First-principles data

Zr2V2MoIr (space group Cmcm)
functional: DFT-PBEsol
cell volume: 395.4 Å³
number of atoms in the cell: 24

KNaLiAs (space group R3m)
functional: DFT (r2SCAN)
cell volume (hexagonal axes): 337.3 Å³
number of formula units Z: 3